{"compound": "As2CuGa3Se2", "space_group": "P-4m2, No. 115", "method": "DFT-r2SCAN", "net moment m per formula unit [μB]": 0.00}
{"compound": "Pt35SiS36", "space_group": "Pmm2", "method": "r2SCANh", "net moment m per formula unit [μB]": 0.00}
{"compound": "BiMnSiO5", "space_group": "C2/c", "method": "DFT-r2SCAN", "net moment m per formula unit [μB]": 0.00}
{"compound": "LiAlTiO4", "space_group": "Imma", "method": "DFT-r2SCAN", "net moment m per formula unit [μB]": 0.00}
{"compound": "C4Hf3Sc", "space_group": "P2_1/m, No. 11", "method": "DFT-r2SCAN", "net moment m per formula unit [μB]": 0.00}
{"compound": "Co5Pd2Pt3", "space_group": "P3m1, No. 156", "method": "mTASK", "remark": "another spin order may be lower", "net moment m per formula unit [μB]": 11.97}
{"compound": "NiO3Pt3S5Sr", "space_group": "Cm, No. 8", "method": "DFT-PBEsol", "remark": "another spin order may be lower", "net moment m per formula unit [μB]": 1.88}
{"compound": "FeMoO6Pb2", "space_group": "I4mm, No. 107", "method": "r2SCAN+rVV10", "net moment m per formula unit [μB]": 4.0}